Computed values

- PbTiO3/Ag0.5K0.5NbO3 heterostructure, coherently strained to (001)-oriented PbTiO3: a dielectric-dependent hybrid with spin–orbit coupling E_v(PbTiO3) - E_v(Ag0.5K0.5NbO3) 0.653 eV, calculated band gap E_g of PbTiO3 2.467 eV, calculated band gap E_g of Ag0.5K0.5NbO3 2.703 eV
- Mg0.0625Cd0.9375Se/InAs heterostructure, coherently strained to (110)-oriented InAs: HSE06 with spin–orbit coupling E_v(Mg0.0625Cd0.9375Se) - E_v(InAs) -0.891 eV, calculated band gap E_g of Mg0.0625Cd0.9375Se 1.501 eV, calculated band gap E_g of InAs 0.300 eV
- GaAs/Ge heterostructure, coherently strained to (110)-oriented GaAs: HSE06 with spin–orbit coupling E_v(GaAs) - E_v(Ge) -0.583 eV, calculated band gap E_g of GaAs 1.304 eV, calculated band gap E_g of Ge 0.711 eV [experiment: the interface of GaAs with Ge: valence band offset = 0.52 eV (in size, (100) face, Ge grown on c(8x2) GaAs at 425 C, XPS)]
- Ge/In0.5625Al0.4375As0.375P0.625 heterostructure, coherently strained to (110)-oriented Ge: HSE06 with spin–orbit coupling E_v(Ge) - E_v(In0.5625Al0.4375As0.375P0.625) 0.894 eV, calculated band gap E_g of Ge 0.716 eV, calculated band gap E_g of In0.5625Al0.4375As0.375P0.625 1.73 eV